According to r²SCAN+rVV10, Sb2Te3 on ZrNCl has a binding energy between the layers of 12.61 meV/Å^2, an interlayer separation of 3.554 Å and an interface dipole Δ of 0.054 eV.
According to r²SCAN+rVV10, a vertical WSi$_{2}$N$_{4}$/ZrS$_{2}$ heterostructure of monolayers (remark: unreliable, as it has next to no gap) has a binding energy between the layers of 16.8 meV/Å^2, an interlayer separation of 3.30 Å and an interface dipole Δ of -0.115 eV.
At the r²SCAN+rVV10 level, a vertical HfNI/Mo$_{0.5}$W$_{0.5}$Se$_{2}$ heterostructure of monolayers shows a binding energy between the layers of 16.42 meV/Å^2, an interlayer separation of 3.689 Å and an interface dipole Δ of -0.086 eV.
At the r²SCAN+rVV10 level, a vertical MoTeS/HfSe$_{2}$ heterostructure of monolayers shows a binding energy between the layers of 15.6 meV/Å^2, an interlayer separation of 3.37 Å and an interface dipole Δ of 0.0364 eV.